DFT results

1. TiGaSi in Cmcm: r2SCAN shear modulus 90 GPa, Young's modulus 219 GPa
2. Al5PSb4 in R3m: r²SCAN+rVV10 shear modulus 34 GPa, Young's modulus 87 GPa
3. CsCl-type PtSc: PBEsol shear modulus 45 GPa, Young's modulus 122 GPa
4. Sc2CoAl8 in P4/mmm: r2SCAN shear modulus 79.9 GPa, Young's modulus 190 GPa, Poisson ratio 0.19, density 3.37 g/cm³, hydrostatic bulk modulus 103 GPa, universal anisotropy index 0.01
5. I2K in C2/m: r²SCAN+rVV10 shear modulus 4.9 GPa, Young's modulus 12.7 GPa, Poisson ratio 0.30, density 3.54 g/cm³, hydrostatic bulk modulus 10.6 GPa, universal anisotropy index 3.9
6. AgScSe2 in P-3m1: r²SCAN+rVV10 shear modulus 25 GPa, Young's modulus 67 GPa
7. CsH3O6P2 in P-1: r2SCAN shear modulus 9.3 GPa, Young's modulus 24.3 GPa, Poisson ratio 0.30, density 2.84 g/cm³, hydrostatic bulk modulus 19.6 GPa, universal anisotropy index 1.5
8. C12H8MnN10 in P-1: r²SCAN+rVV10 shear modulus 4.5 GPa, Young's modulus 12.1 GPa, Poisson ratio 0.35, density 1.65 g/cm³, hydrostatic bulk modulus 11.5 GPa, universal anisotropy index 5.3
9. LaNiGeN in P4/nmm: r2SCAN shear modulus 67 GPa
10. CuErPb in P63mc: r2SCAN shear modulus 52.5 GPa, Young's modulus 129 GPa, Poisson ratio 0.23, density 11.1 g/cm³, hydrostatic bulk modulus 78.9 GPa, universal anisotropy index 0.15
11. KSe3U in Pnma: r²SCAN+rVV10 shear modulus 14 GPa, Young's modulus 35 GPa
12. Ca2Hg5In in Amm2: r²SCAN+rVV10 shear modulus 11 GPa, Young's modulus 30 GPa
13. NdP5 in P21/m: r2SCAN shear modulus 38.5 GPa, Young's modulus 96.5 GPa, Poisson ratio 0.25, density 3.83 g/cm³, hydrostatic bulk modulus 60.7 GPa, universal anisotropy index 0.72
14. BiZr in P213: r2SCAN shear modulus 48.8 GPa, Young's modulus 125 GPa, Poisson ratio 0.28, density 10.2 g/cm³, hydrostatic bulk modulus 97.2 GPa, universal anisotropy index 0.28
15. CsCl-type LaHg in Pm-3m: r2SCAN shear modulus 17.5 GPa, Young's modulus 47.5 GPa, Poisson ratio 0.36, density 9.53 g/cm³, hydrostatic bulk modulus 55.9 GPa, universal anisotropy index 0.58
16. Ge2SbSc4 in I-42d: r2SCAN shear modulus 45.8 GPa, Young's modulus 116 GPa, Poisson ratio 0.26, density 4.99 g/cm³, hydrostatic bulk modulus 82.0 GPa, universal anisotropy index 0.17
17. LaNb7O12 in P21/c: r2SCAN shear modulus 95.7 GPa, Young's modulus 244 GPa, Poisson ratio 0.27, density 6.53 g/cm³, hydrostatic bulk modulus 179 GPa, universal anisotropy index 0.25
18. B2O47Si18Zn8 in P1: r2SCAN shear modulus 35 GPa, Young's modulus 80 GPa
19. S2Sn3Te2 in C2/m: r²SCAN+rVV10 shear modulus 17.4 GPa, Young's modulus 45.0 GPa, Poisson ratio 0.29, density 5.58 g/cm³, hydrostatic bulk modulus 33.8 GPa, universal anisotropy index 1.8
20. BaNiSn2 in Cmcm: r2SCAN shear modulus 32.3 GPa, Young's modulus 81.8 GPa, Poisson ratio 0.27, density 6.86 g/cm³, hydrostatic bulk modulus 57.7 GPa, universal anisotropy index 0.27
21. AlInSe2Te2Zn in P1: r²SCAN+rVV10 shear modulus 20.9 GPa, Young's modulus 53.1 GPa, Poisson ratio 0.27, density 5.17 g/cm³, hydrostatic bulk modulus 38.1 GPa, universal anisotropy index 1.2
22. AgAl4GaS8 in P-42m: r2SCAN shear modulus 22.3 GPa, Young's modulus 57.2 GPa, Poisson ratio 0.28, density 2.96 g/cm³, hydrostatic bulk modulus 42.8 GPa, universal anisotropy index 1.3
23. ScRu2Si2 in I4/mmm: r2SCAN shear modulus 72 GPa, Young's modulus 190 GPa
24. Li5O5Ta in C2/m: r2SCAN shear modulus 75 GPa, Young's modulus 184 GPa